At the r²SCAN with HSE06 band edges level, a V_Zn center in LaZn₃As₃ (lanthanum zinc arsenide) in Pnma, orthorhombic (4c site at fractional coordinates (0.43, 0.25, 0.96), growth optimized for forming this defect) shows a ΔHf (EF = E_VBM + Eg/2) of 0.68 eV.
At the r²SCAN with HSE06 band edges level, a Sr_Ag center in Ag₂ZnGeSe₄ in I4̄, tetragonal (2c site at fractional coordinates (0, 0.5, 0.25), growth optimized for forming this defect) shows a ΔHf (EF = E_VBM + Eg/2) of 0.90 eV.
At the r²SCAN with HSE06 band edges level, an O_As center in cubic boron arsenide in F4̄3m, cubic (under the most favorable growth conditions for the defect) shows a ΔHf (EF = E_VBM + Eg/2) of 4.75 eV.
At the r²SCAN with HSE06 band edges level, a Si_B center in CaGaO(BO₃) in Ccc2, orthorhombic (under the most favorable growth conditions for the defect) shows a ΔHf (EF = E_VBM + Eg/2) of 0.66 eV.
According to r²SCAN with HSE06 band edges, a Mg_Ho center in Ho₂Si₄CN₆ in P2₁/c, monoclinic (Wyckoff 4e, fractional coordinates (0.17, 0.07, 0.91), defect formation energy minimized over allowed chemical potentials) (remark: further charges may be stable) has a ΔHf (EF = E_VBM + Eg/2) of 1.12 eV.
According to r²SCAN with HSE06 band edges, a P_As center in Ca₃Ge₂As₄ in P2₁/c, monoclinic (Wyckoff 4e, fractional coordinates (0.03, 0.69, 0.22), defect formation energy minimized over allowed chemical potentials) has a ΔHf (EF = E_VBM + Eg/2) of 0.03 eV.
At the r²SCAN with HSE06 band edges level, a Sc_Ga center in orthorhombic Sr₂ScGaO₅ (under the most favorable growth conditions for the defect) shows a ΔHf (EF = E_VBM + Eg/2) of 0.43 eV.
According to r²SCAN with HSE06 band edges, a V_Zn center in ordered Cd₀.₂Zn₀.₈Se₀.₈S₀.₂ in Imm2, orthorhombic (Wyckoff position 4d (0, 0.2, 0.02), growth conditions most favorable for the defect) (remark: further charges may be stable) has a ΔHf (EF = E_VBM + Eg/2) of 1.31 eV.
According to r²SCAN with HSE06 band edges, a F_O center in MgSb₂O₄ in P4₂/mbc, tetragonal (lattice site 8h, frac. coords 0.13 0.4 0, in the growth limit where the defect forms most readily) has a ΔHf (EF = E_VBM + Eg/2) of 0.15 eV.
At the r²SCAN+rVV10 with HSE06 band edges level, F on Te's site in Cu2MgSiTe4 in I-42m (in the growth that favours it most) shows a ΔHf (EF = E_VBM + Eg/2) of 2.75 eV.
At the r²SCAN with HSE06 band edges level, a Hᵢ center in dreyerite (BVO) (under the most favorable growth conditions for the defect) (remark: further charges may be stable) shows a ΔHf (EF = E_VBM + Eg/2) of 0.16 eV.
According to r²SCAN with HSE06 band edges, a N_O center in calcium magnesium metasilicate (CaMgSi₂O₆) in C2/c, monoclinic (at (0.15, 0.49, 0.43), Wyckoff 8f, defect E_form minimized over allowed chemical potentials) has a ΔHf (EF = E_VBM + Eg/2) of 1.73 eV.
According to r²SCAN with HSE06 band edges, neodymium incorporated on the silver sublattice in alpha-AgGaO2 in R-3m, #166 (chemical potentials set by the host's decomposition products) (remark: further charges may be stable) has a ΔHf (EF = E_VBM + Eg/2) of 4.36 eV.
At the r²SCAN with HSE06 band edges level, a Sc_Mg center in 6H-rubidium magnesium fluoride (under growth conditions most conducive to the defect, on the 2a site at (0, 0, 0)) (remark: further charges may be stable) shows a ΔHf (EF = E_VBM + Eg/2) of -1.74 eV.
According to r²SCAN with HSE06 band edges, a V_Ca center in Ca₂PtSnO₆ (calcium platinum tin oxide) in P2₁/c, monoclinic (under the most favorable growth conditions for the defect) (remark: further charges may be stable) has a ΔHf (EF = E_VBM + Eg/2) of 2.52 eV.
At the r²SCAN+rVV10 with HSE06 band edges level, a F_Se center in Li₂SnSe₃ (lithium tin selenide) in Cc, monoclinic (under growth conditions most conducive to the defect, on the 4a site at (0.29, 0.42, 0.9)) shows a ΔHf (EF = E_VBM + Eg/2) of 1.26 eV.
According to r²SCAN with HSE06 band edges, a Hᵢ center in Bi₂O₂(SO₄) in C2/c, monoclinic (under the most favorable growth conditions for the defect) has a ΔHf (EF = E_VBM + Eg/2) of 0.89 eV.
According to r²SCAN+rVV10 with HSE06 band edges, a Cl_F center in Sn(PF₆)F in P1, triclinic (under growth conditions most conducive to the defect, on the 1a site at (0.54, 0.92, 0.87)) has a ΔHf (EF = E_VBM + Eg/2) of 0.52 eV.
At the r²SCAN with HSE06 band edges level, interstitial Li in moganite (SiO2) in C2/c (in the growth that favours it most) (remark: further charges may be stable) shows a ΔHf (EF = E_VBM + Eg/2) of -0.47 eV.
According to r²SCAN with HSE06 band edges, a Cu_C center in zinc blende silicon carbide (under the most favorable growth conditions for the defect) (remark: further charges may be stable) has a ΔHf (EF = E_VBM + Eg/2) of 5.03 eV.
At the r²SCAN with HSE06 band edges level, Sn vacancy in Li2ZnSnSe4 in Pc (in the growth that favours it most) shows a ΔHf (EF = E_VBM + Eg/2) of 2.15 eV.
According to r²SCAN with HSE06 band edges, Nd on Ti's site in TiSi2O6 in C2/c (in the growth that favours it most) (remark: further charges may be stable) has a ΔHf (EF = E_VBM + Eg/2) of 2.36 eV.
At the r²SCAN+rVV10 with HSE06 band edges level, a Sr_Ag center in BaAg₂GeSe₄ in I222, orthorhombic (under the most favorable growth conditions for the defect) (remark: further charges may be stable) shows a ΔHf (EF = E_VBM + Eg/2) of 1.60 eV.
At the r²SCAN+rVV10 with HSE06 band edges level, an O_P center in CdSnAsP in I2₁2₁2₁, orthorhombic (under the most favorable growth conditions for the defect) (remark: further charges may be stable) shows a ΔHf (EF = E_VBM + Eg/2) of 1.72 eV.
According to r²SCAN+rVV10 with HSE06 band edges, a Li_Hg center in Rb₂Hg₃S₄ (rubidium mercury sulfide) in Ibam, orthorhombic (under growth conditions most conducive to the defect, on the 4a site at (0, 0, 0.25)) has a ΔHf (EF = E_VBM + Eg/2) of 0.11 eV.
At the r²SCAN with HSE06 band edges level, interstitial H in LuTaO4 in I41/a (in the growth that favours it most) shows a ΔHf (EF = E_VBM + Eg/2) of 1.29 eV.
According to r²SCAN with HSE06 band edges, N on O's site in CaSc2O4 in Cmcm (site 4a at 0 0 0, in the growth that favours it most) (remark: further charges may be stable) has a ΔHf (EF = E_VBM + Eg/2) of 1.57 eV.
According to r²SCAN with HSE06 band edges, a Ga_Al center in GaAlO₃ (gallium aluminum oxide) in Pna2₁, orthorhombic (under growth conditions most conducive to the defect, on the 4a site at (0.19, 0.16, 0.41)) has a ΔHf (EF = E_VBM + Eg/2) of 0.05 eV.
According to r²SCAN with HSE06 band edges, a Sn_Bi center in Ca₂BiGaO₆ (calcium bismuth gallium oxide) in P2₁/c, monoclinic (assuming phase equilibrium with the bulk decomposition products) (remark: further charges may be stable) has a ΔHf (EF = E_VBM + Eg/2) of 1.14 eV.
At the r²SCAN with HSE06 band edges level, a Mg_Ga center in ordered In₁.₇₅Ga₀.₂₅O₃ in C2/c, monoclinic (under the most favorable growth conditions for the defect) shows a ΔHf (EF = E_VBM + Eg/2) of 1.48 eV.
At the r²SCAN with HSE06 band edges level, a V_Hg center in Mg₂HgS₃ (magnesium mercury sulfide) in Fdd2, orthorhombic (under the most favorable growth conditions for the defect) (remark: further charges may be stable) shows a ΔHf (EF = E_VBM + Eg/2) of 2.12 eV.
According to r²SCAN with HSE06 band edges, a V_O center in rutile hafnia (under the most favorable growth conditions for the defect) (remark: further charges may be stable) has a ΔHf (EF = E_VBM + Eg/2) of 0.12 eV.